DFT results

We ran r²SCAN on hexagonal Ba₂ZnGe₃ in P6₃/mmc, no. 194 and found that its bulk modulus is 47 GPa.
When Sc4Ni3Pt in R-3m is calculated with r²SCAN, the bulk modulus is 124 GPa.
When Fe5B6 in Cmmm is calculated with r²SCAN, the bulk modulus is 237 GPa.
When tetragonal HfNi₂Pt in P4/mmm, no. 123 is calculated with r²SCAN, the bulk modulus is 216 GPa.
We ran r²SCAN on hexagonal Zr₃Ti₂Sn₃ in P6₃/mcm, no. 193 and found that its bulk modulus is 116 GPa.
When Mn12Ge5 in I4/m is calculated with r²SCAN, the bulk modulus is 73 GPa.
We ran r²SCAN on rhombohedral CaBiO₃ in R3, no. 146 and found that its bulk modulus is 98 GPa.
When trigonal NiAgBi₂ in P3̄m1, no. 164 is calculated with r²SCAN, the bulk modulus is 76 GPa.